Simulation summary

We ran r²SCAN+rVV10 on monoclinic RbNp$_{2}$SbS$_{8}$ (space group Cm) and found that its density of states effective mass for electrons is 6.7 m_e, its effective DOS N$_{c}$ (T = 300 K) is 4.4e+20 cm⁻³, its CB1–CB2 separation within the CBM spin channel is 0.11 eV, its energy of the opposite-spin conduction band minimum above the CBM is 1.00 eV, its effective hole mass is 0.96 m_e and its hole density-of-states effective mass is 1.0 m_e. We ran DFT-r2SCAN on S substituting for Si at the Al(001)/Si(001) interface (1.69 x 10^14 cm^-2) (remark: a lone dopant may differ; an idealized interface; this method failed its lab check) and found that its change in electron barrier height upon doping is -0.38 eV. We ran DFT-r2SCAN on the (100) surface of FeGa3 (space group P42/mnm) (ending in FeGa2 over FeGa2) and found that its E$_{vac}$ − E$_{F}$ is 4.4 eV. We ran DFT-r2SCAN on rhombohedral Y$_{2}$Rh$_{3}$Pt (space group R$\bar{3}$m) and found that its average QTAIM atomic volume of Y is 14.6 Å^3, its average QTAIM atomic volume of Rh is 18.8 Å^3 and its average QTAIM atomic volume of Pt is 21.2 Å^3. We ran DFT-HSE06 on monoclinic Sr$_{2}$Sb$_{2}$O$_{2}$S$_{3}$ (space group C2/m) and found that its electronic dielectric constant is 7.51, its optical index n is 2.74, its birefringence is 1.140, its reflectance R (hν < E$_{g}$) is 0.217 and its electronic part of the polarisability (α$_{el}$) is 32.4 Å³ per formula unit. When rhombohedral Na$_{2}$BiInCl$_{6}$ (space group R3) is calculated with r²SCAN+rVV10, the conduction-band effective mass parallel to the ab plane is 2.5 m_e and the effective mass of electrons along the crystallographic c axis is 2.9 m_e. When interstitial B in Ti2V2C3 (space group C2/m) is calculated with DFT-r2SCAN, the interstitial boron binding energy is -0.02 eV, the excess volume of the cell with one added B atom over the pristine cell is 2.0 Å^3 and the change in the cell's net magnetic moment due to a single boron interstitial is 0.00 μ_B. When monoclinic NaAlSe$_{2}$ (space group C2/c) (biaxially strained by +1.6% in the (001) plane, cell otherwise fixed) is calculated with DFT-r2SCAN (remark: without LO-TO splitting), the top zone-centre optical mode is 420 cm-1. We ran DFT-r2SCAN on orthorhombic Ti$_{2}$WGe$_{6}$ (space group C222) and found that its stiffness matrix element C$_{44}$ is 100 GPa, its stiffness matrix element C$_{55}$ is 104 GPa and its stiffness matrix element C$_{66}$ is 115 GPa. When the neutral V$_{Al}$ defect in tetragonal SrAl$_{4}$ (space group I4/mmm) (Wyckoff 4e, x = 0, y = 0, z = 0.38, aluminum-rich growth conditions) is calculated with DFT-r2SCAN, the formation energy before geometry optimization is 1.26 eV. We ran r²SCAN+rVV10 on WMoO6 (space group P21/c) and found that its compression modulus is 48 GPa. We ran r²SCAN with spin–orbit coupling on orthorhombic Co$_{4}$Pt (space group Imma) and found that its spin magnetization μ₀M is 1.58 T. When monoclinic SrBiMn$_{2}$O$_{6}$ (space group Cm) is calculated with r²SCAN+U, the stiffness matrix element C$_{11}$ is 204 GPa, the stiffness matrix element C$_{12}$ is 102 GPa, the stiffness matrix element C$_{13}$ is 102 GPa, the stiffness matrix element C$_{22}$ is 236 GPa, the stiffness matrix element C$_{23}$ is 108 GPa and the stiffness matrix element C$_{33}$ is 226 GPa. Measurements on Bi2GeO5 (orthorhombic, Cmc21) find an optical gap of 3.35 eV (powder, nanostructure, from absorption edge near 370 nm, nanosheet microflowers, UV-vis diffuse reflectance). When monoclinic Bi$_{2}$GeO$_{5}$ (space group Cm) is calculated with DFT-r2SCAN, the computed VBM–CBM gap is 2.4 eV. When Nb4CSb2P (space group P-3m1) is calculated with DFT-HSE06, the lowest Γ-point phonon frequency excluding acoustic modes (imaginary reported as negative) is 84.06 cm-1. When monoclinic AgSn$_{3}$Te$_{4}$ (space group P2/c) is calculated with r²SCAN+rVV10, the average net Bader charge per Ag atom is 0.23 e, the average net Bader charge per Sn atom is 0.69 e and the average net Bader charge per Te atom is -0.57 e.